r²SCAN run on MnPd2As(100) (Fm-3m), terminated by a half-occupied layer of MnAs over 2 Pd finished: directionally averaged tensile surface stress = 1.2 N/m
r²SCAN run on YVB4(100) (Pbam), terminated by B (out of YVB2) over B, YVB (out of YVB2) and B finished: directionally averaged tensile surface stress = 0.3 N/m
r2SCAN+U run on ZnFeAlO4 (Imma), (110) surface, ending in half a plane of Zn over FeAlO4 finished: directionally averaged tensile surface stress = 1.3 N/m
r²SCAN run on Hf5TiN6(131) (C2/m), terminated by Hf5TiN6 over Hf5TiN6 finished: directionally averaged tensile surface stress = 4.5 N/m
r²SCAN run on Ta4Nb3(10-11) (R-3m), terminated by a half-occupied layer of Nb over Nb and Ta finished: directionally averaged tensile surface stress = 1.4 N/m
r²SCAN run on YNiAl2 (Cmcm), (100) surface, ending in YNiAl2 over YNiAl2 finished: directionally averaged tensile surface stress = 1.9 N/m
r²SCAN run on BaLaCuS3 (Pnma), (101) surface, ending in S over S finished: directionally averaged tensile surface stress = 0.0 N/m
r²SCAN run on Mo2B3(010) (Cmcm), terminated by Mo over B finished: directionally averaged tensile surface stress = 2.1 N/m
r²SCAN run on Sr3Ru2O7(103) (I4/mmm), terminated by a half-occupied layer of O over Sr finished: directionally averaged tensile surface stress = 0.5 N/m
r²SCAN run on beta-Fe2O(PO4) (I41/amd), (110) surface plane, terminated by a half-occupied layer of Fe2O4 over OP, Fe2O4 and OP, pattern: 1 of 2 that end so finished: directionally averaged tensile surface stress = 0.2 N/m
r²SCAN run on Dy2ZrS5 (Pnma), (001) surface, ending in S over 3 S (remark: 4f levels left out) finished: directionally averaged tensile surface stress = 2.3 N/m
r²SCAN run on Ti3SiO (Cmcm), (130) surface, ending in Si over Ti finished: directionally averaged tensile surface stress = 2.4 N/m